Pb2ZrNbO6 (lead zirconium niobium oxide) in P4/mmm
functional: SevenNet-l3i5 (machine-learned potential)
cell volume (10 atoms): 144.7 Å³
volume per atom: 14.47 Å³